DFT results

[rVV10] HfZr2S3Se3 (P3m1, no. 156): cell volume (Z = 1) = 219.9 Å³
[r2SCAN meta-GGA] Ti2NbMn4Al (P4/mmm, no. 123): cell volume = 113.1 Å³, number of formula units Z = 1